DFT results

According to r2SCAN+U, calcite-type FeBO3 in R-3c has a unit cell volume (hexagonal axes) of 270.3 Å³ and a number of formula units Z of 6.
According to r2SCAN, FeRhO4 in Cmmm has a unit cell volume of 118.9 Å³ and a number of formula units Z of 2.
According to r2SCAN+U, La₂Cu₂O₅ in No. 6 has a unit cell volume (Z = 1) of 146.0 Å³ and a volume per atom of 16.22 Å³.
At the r2SCAN level, BaSi₂ in No. 191 shows a unit cell volume of 75.54 Å³ and a number of atoms in the cell of 3.
According to r2SCAN, MnFeSi₂ in No. 4 has a unit cell volume of 90.80 Å³ and a number of atoms in the cell of 8.
At the EAM (force field) level, FeCo2Ni in Cmmm shows a unit cell volume of 89.31 Å³ and a number of formula units Z of 2.
According to PBEsol, hexagonal ZnSe has a unit cell volume of 89.47 Å³, a number of formula units Z of 2 and a volume per atom of 22.37 Å³.
According to PET-OMat-S (machine-learned potential), SnCSi4 in P2/c has a unit cell volume of 218.6 Å³ and a number of atoms in the cell of 12.
According to PET-OMat-S (machine-learned potential), Zn₂SeTe in No. 156 has a unit cell volume of 106.4 Å³ and a number of formula units Z of 1.
According to r2SCAN, AcNi₂Ge in No. 62 has a unit cell volume of 292.5 Å³ and a number of formula units Z of 4.
At the r2SCAN level, YHfFe₂CGe₂ in No. 8 shows a unit cell volume of 207.8 Å³, a number of formula units Z of 2 and a volume per atom of 14.84 Å³.
According to WC, In₂Ga₂P₃As in No. 25 has a unit cell volume of 189.6 Å³, a number of formula units Z of 1 and a volume per atom of 23.70 Å³.